Calculated properties

- rock-salt lanthanum monosulphide: r2SCAN+rVV10 11 component of the elastic stiffness tensor in Voigt notation 212 GPa, 12 component of the elastic stiffness tensor in Voigt notation 25.9 GPa, 44 component of the elastic stiffness tensor in Voigt notation 23.4 GPa
- CaMoO3 (C2/c): r2SCAN+U 46 component of the elastic stiffness tensor in Voigt notation 26.6 GPa
- Sc2Co2Sn2C (C2/m, no. 12): r2SCAN 46 component of the elastic stiffness tensor in Voigt notation -1.5 GPa
- Sc2MgHf (R-3m, no. 166): r2SCAN 11 component of the elastic stiffness tensor in Voigt notation 124 GPa, 12 component of the elastic stiffness tensor in Voigt notation 39.8 GPa, 13 component of the elastic stiffness tensor in Voigt notation 19.7 GPa, 33 component of the elastic stiffness tensor in Voigt notation 144 GPa, 44 component of the elastic stiffness tensor in Voigt notation 31.3 GPa, 14 component of the elastic stiffness tensor in Voigt notation 18.5 GPa
- Pd4AgAu3 (P2/m, no. 10): r2SCAN 46 component of the elastic stiffness tensor in Voigt notation -2.5 GPa
- Mg4Pt2Ag (R-3m, no. 166): r2SCAN 11 component of the elastic stiffness tensor in Voigt notation 142 GPa, 12 component of the elastic stiffness tensor in Voigt notation 73.2 GPa, 13 component of the elastic stiffness tensor in Voigt notation 59.2 GPa, 33 component of the elastic stiffness tensor in Voigt notation 131 GPa, 44 component of the elastic stiffness tensor in Voigt notation 33.4 GPa, 14 component of the elastic stiffness tensor in Voigt notation -0.9 GPa
- Li8TaNb7O24 (R3, no. 146): r2SCAN 11 component of the elastic stiffness tensor in Voigt notation 211 GPa, 12 component of the elastic stiffness tensor in Voigt notation 61.5 GPa, 13 component of the elastic stiffness tensor in Voigt notation 71.2 GPa, 33 component of the elastic stiffness tensor in Voigt notation 247 GPa, 44 component of the elastic stiffness tensor in Voigt notation 63.5 GPa, 14 component of the elastic stiffness tensor in Voigt notation -9.2 GPa
- Sr2Ni3CuAs4 (P-4m2): r2SCAN 11 component of the elastic stiffness tensor in Voigt notation 153 GPa, 12 component of the elastic stiffness tensor in Voigt notation 60.9 GPa, 13 component of the elastic stiffness tensor in Voigt notation 71.2 GPa, 33 component of the elastic stiffness tensor in Voigt notation 153 GPa, 44 component of the elastic stiffness tensor in Voigt notation 62.8 GPa, 66 component of the elastic stiffness tensor in Voigt notation 38.3 GPa
- γ-selenious anhydride: r2SCAN+rVV10 and r2SCAN 11 component of the elastic stiffness tensor in Voigt notation 146 GPa, 12 component of the elastic stiffness tensor in Voigt notation 13.8 GPa, 13 component of the elastic stiffness tensor in Voigt notation 8.8 GPa, 22 component of the elastic stiffness tensor in Voigt notation 54.9 GPa, 23 component of the elastic stiffness tensor in Voigt notation 22.7 GPa, 33 component of the elastic stiffness tensor in Voigt notation 31.1 GPa
- Ba6PdS5 (C2/m, no. 12): r2SCAN+rVV10 11 component of the elastic stiffness tensor in Voigt notation 74.9 GPa, 12 component of the elastic stiffness tensor in Voigt notation 24.4 GPa, 13 component of the elastic stiffness tensor in Voigt notation 32.1 GPa, 22 component of the elastic stiffness tensor in Voigt notation 75.1 GPa, 23 component of the elastic stiffness tensor in Voigt notation 32.1 GPa, 33 component of the elastic stiffness tensor in Voigt notation 67.2 GPa
- Mn(C3H6O)2(SCN)2 (P-1, no. 2): r2SCAN+rVV10 45 component of the elastic stiffness tensor in Voigt notation 1.3 GPa, 46 component of the elastic stiffness tensor in Voigt notation -0.2 GPa, 56 component of the elastic stiffness tensor in Voigt notation 0.5 GPa
- Ta6NbPd (Cmmm): r2SCAN 44 component of the elastic stiffness tensor in Voigt notation 57.9 GPa, 55 component of the elastic stiffness tensor in Voigt notation 56.2 GPa, 66 component of the elastic stiffness tensor in Voigt notation 48.4 GPa
- SrCa2BN3 (P4/mmm): r2SCAN 11 component of the elastic stiffness tensor in Voigt notation 155 GPa, 12 component of the elastic stiffness tensor in Voigt notation 38.0 GPa, 13 component of the elastic stiffness tensor in Voigt notation 38.7 GPa, 33 component of the elastic stiffness tensor in Voigt notation 191 GPa, 44 component of the elastic stiffness tensor in Voigt notation 0.2 GPa, 66 component of the elastic stiffness tensor in Voigt notation 56.0 GPa
- La2PdAg (P2_1/m, no. 11): r2SCAN 11 component of the elastic stiffness tensor in Voigt notation 75.0 GPa, 12 component of the elastic stiffness tensor in Voigt notation 58.1 GPa, 13 component of the elastic stiffness tensor in Voigt notation 50.8 GPa, 22 component of the elastic stiffness tensor in Voigt notation 79.0 GPa, 23 component of the elastic stiffness tensor in Voigt notation 50.2 GPa, 33 component of the elastic stiffness tensor in Voigt notation 66.5 GPa
- Fe2Ni5 (C2/c, no. 15): r2SCAN 11 component of the elastic stiffness tensor in Voigt notation 282 GPa, 12 component of the elastic stiffness tensor in Voigt notation 142 GPa, 13 component of the elastic stiffness tensor in Voigt notation 157 GPa, 22 component of the elastic stiffness tensor in Voigt notation 336 GPa, 23 component of the elastic stiffness tensor in Voigt notation 141 GPa, 33 component of the elastic stiffness tensor in Voigt notation 299 GPa
- Sc3Ni11Ge4 (P63/mmc): r2SCAN 11 component of the elastic stiffness tensor in Voigt notation 251 GPa, 12 component of the elastic stiffness tensor in Voigt notation 127 GPa, 13 component of the elastic stiffness tensor in Voigt notation 109 GPa, 33 component of the elastic stiffness tensor in Voigt notation 277 GPa, 44 component of the elastic stiffness tensor in Voigt notation 62.8 GPa
- SrCa3Sn2 (Pmc2_1, no. 26): r2SCAN 11 component of the elastic stiffness tensor in Voigt notation 64.0 GPa, 12 component of the elastic stiffness tensor in Voigt notation 28.2 GPa, 13 component of the elastic stiffness tensor in Voigt notation 20.6 GPa, 22 component of the elastic stiffness tensor in Voigt notation 60.4 GPa, 23 component of the elastic stiffness tensor in Voigt notation 16.4 GPa, 33 component of the elastic stiffness tensor in Voigt notation 47.8 GPa
- Re3S4Br (P2_1/c, no. 14): r2SCAN 44 component of the elastic stiffness tensor in Voigt notation 28.8 GPa, 55 component of the elastic stiffness tensor in Voigt notation 13.1 GPa, 66 component of the elastic stiffness tensor in Voigt notation 18.2 GPa, 15 component of the elastic stiffness tensor in Voigt notation 1.0 GPa, 25 component of the elastic stiffness tensor in Voigt notation -2.7 GPa, 35 component of the elastic stiffness tensor in Voigt notation -6.4 GPa
- MnV2O6 (C2/c): r2SCAN+U 11 component of the elastic stiffness tensor in Voigt notation 93.5 GPa, 12 component of the elastic stiffness tensor in Voigt notation 40.6 GPa, 13 component of the elastic stiffness tensor in Voigt notation 35.6 GPa, 22 component of the elastic stiffness tensor in Voigt notation 76.6 GPa, 23 component of the elastic stiffness tensor in Voigt notation 31.6 GPa, 33 component of the elastic stiffness tensor in Voigt notation 106 GPa
- Ba3Mg2Ag4Zn2 (P-3m1): r2SCAN 11 component of the elastic stiffness tensor in Voigt notation 45.0 GPa, 12 component of the elastic stiffness tensor in Voigt notation 35.7 GPa, 13 component of the elastic stiffness tensor in Voigt notation 24.7 GPa, 33 component of the elastic stiffness tensor in Voigt notation 39.6 GPa, 44 component of the elastic stiffness tensor in Voigt notation 9.2 GPa, 14 component of the elastic stiffness tensor in Voigt notation 0.6 GPa
- Y6FeSi2S14 (P3): r2SCAN and HSE06 15 component of the elastic stiffness tensor in Voigt notation 1.0 GPa
- LiAgGa2Se4 (I-4): r2SCAN 11 component of the elastic stiffness tensor in Voigt notation 65.3 GPa, 12 component of the elastic stiffness tensor in Voigt notation 35.9 GPa, 13 component of the elastic stiffness tensor in Voigt notation 40.5 GPa, 33 component of the elastic stiffness tensor in Voigt notation 60.2 GPa, 44 component of the elastic stiffness tensor in Voigt notation 26.8 GPa, 66 component of the elastic stiffness tensor in Voigt notation 24.4 GPa
- Ca2YRuO6 (Pc, no. 7): r2SCAN 11 component of the elastic stiffness tensor in Voigt notation 231 GPa, 12 component of the elastic stiffness tensor in Voigt notation 119 GPa, 13 component of the elastic stiffness tensor in Voigt notation 87.0 GPa, 22 component of the elastic stiffness tensor in Voigt notation 272 GPa, 23 component of the elastic stiffness tensor in Voigt notation 91.8 GPa, 33 component of the elastic stiffness tensor in Voigt notation 215 GPa
- VTeSe (C2/m, no. 12): r2SCAN+rVV10 44 component of the elastic stiffness tensor in Voigt notation 42.0 GPa, 55 component of the elastic stiffness tensor in Voigt notation 10.9 GPa, 66 component of the elastic stiffness tensor in Voigt notation 7.6 GPa, 15 component of the elastic stiffness tensor in Voigt notation -1.1 GPa, 25 component of the elastic stiffness tensor in Voigt notation 0.7 GPa, 35 component of the elastic stiffness tensor in Voigt notation -11.4 GPa
- Ta4WGeB2 (I4/mcm, no. 140): r2SCAN 11 component of the elastic stiffness tensor in Voigt notation 509 GPa, 12 component of the elastic stiffness tensor in Voigt notation 141 GPa, 13 component of the elastic stiffness tensor in Voigt notation 164 GPa, 33 component of the elastic stiffness tensor in Voigt notation 438 GPa, 44 component of the elastic stiffness tensor in Voigt notation 207 GPa, 66 component of the elastic stiffness tensor in Voigt notation 161 GPa
- CaLaFeSbO6 (P1, no. 1): r2SCAN+U 44 component of the elastic stiffness tensor in Voigt notation 68.9 GPa, 55 component of the elastic stiffness tensor in Voigt notation 59.5 GPa, 66 component of the elastic stiffness tensor in Voigt notation 62.2 GPa, 14 component of the elastic stiffness tensor in Voigt notation -1.7 GPa, 15 component of the elastic stiffness tensor in Voigt notation 1.7 GPa, 16 component of the elastic stiffness tensor in Voigt notation 11.8 GPa
- La2RhCuGe2 (P-6m2): r2SCAN 11 component of the elastic stiffness tensor in Voigt notation 143 GPa, 12 component of the elastic stiffness tensor in Voigt notation 99.5 GPa, 13 component of the elastic stiffness tensor in Voigt notation 58.4 GPa, 33 component of the elastic stiffness tensor in Voigt notation 117 GPa, 44 component of the elastic stiffness tensor in Voigt notation 26.5 GPa
- CuInAl4S8 (R3m): r2SCAN 11 component of the elastic stiffness tensor in Voigt notation 161 GPa, 12 component of the elastic stiffness tensor in Voigt notation 60.4 GPa, 13 component of the elastic stiffness tensor in Voigt notation 50.9 GPa, 33 component of the elastic stiffness tensor in Voigt notation 180 GPa, 44 component of the elastic stiffness tensor in Voigt notation 39.6 GPa, 14 component of the elastic stiffness tensor in Voigt notation 18.1 GPa
- HfTa8Nb2 (C2/m, no. 12): r2SCAN 44 component of the elastic stiffness tensor in Voigt notation 57.4 GPa, 55 component of the elastic stiffness tensor in Voigt notation 50.5 GPa, 66 component of the elastic stiffness tensor in Voigt notation 53.4 GPa, 15 component of the elastic stiffness tensor in Voigt notation 2.1 GPa, 25 component of the elastic stiffness tensor in Voigt notation -0.4 GPa, 35 component of the elastic stiffness tensor in Voigt notation 1.2 GPa
- CaTiSi2O7 (C2, no. 5): r2SCAN 46 component of the elastic stiffness tensor in Voigt notation 8.9 GPa
- Cu3Mo2O10 (P2_1/c, no. 14): r2SCAN 44 component of the elastic stiffness tensor in Voigt notation 25.4 GPa, 55 component of the elastic stiffness tensor in Voigt notation 35.6 GPa, 66 component of the elastic stiffness tensor in Voigt notation 28.1 GPa, 15 component of the elastic stiffness tensor in Voigt notation 5.6 GPa, 25 component of the elastic stiffness tensor in Voigt notation -0.8 GPa, 35 component of the elastic stiffness tensor in Voigt notation 14.7 GPa
- La3CuO6 (Cmc2_1, no. 36): r2SCAN and HSE06 11 component of the elastic stiffness tensor in Voigt notation 180 GPa, 12 component of the elastic stiffness tensor in Voigt notation 72.2 GPa, 13 component of the elastic stiffness tensor in Voigt notation 83.8 GPa, 22 component of the elastic stiffness tensor in Voigt notation 175 GPa, 23 component of the elastic stiffness tensor in Voigt notation 84.0 GPa, 33 component of the elastic stiffness tensor in Voigt notation 222 GPa